Simulation summary

Compound  Space group  Theory  Result
AgIn<sub>2</sub>LiSe<sub>4</sub>  #82  r2SCAN+rVV10  hole mass (in the ab plane) 0.97 m_e; hole mass (along c) 1.0 m_e
Ba<sub>2</sub>GeTe<sub>4</sub>  #40  r2SCAN+rVV10  hole mass (along b) 0.59 m_e; hole mass (along c) 1.1 m_e; hole mass (along a) 2.1 m_e
BaCdO2  Pnma  r2SCAN  hole mass (along a) 0.73 m_e; hole mass (along c) 4.0 m_e; hole mass (along b) 7.1 m_e
Pa<sub>2</sub>Se<sub>5</sub>Tl<sub>2</sub>  #64  r2SCAN+rVV10  hole mass (along c) 8.8 m_e; hole mass (along b) 19 m_e; hole mass (along a) 40 m_e
FLaSe  #62  r2SCAN+rVV10  hole mass (along a) 0.92 m_e; hole mass (along b) 3.7 m_e; hole mass (along c) 4.0 m_e
C<sub>14</sub>H<sub>15</sub>NO  #7  r2SCAN+rVV10  hole mass (at 15° from the normal to the bc plane) 4.6 m_e; hole mass (along b) 7.1 m_e; hole mass (at 15° from c) 9.9 m_e
AgBiO<sub>6</sub>Sr<sub>3</sub>  #167  r2SCAN  hole mass (in the ab plane) 8.4 m_e; hole mass (along c) 3.1 m_e
BiGaTe<sub>3</sub>  #11  r2SCAN+rVV10  hole mass (along b) 0.23 m_e; hole mass (at 4° from a) 4.9 m_e; hole mass (at 4° from the normal to the ab plane) 15 m_e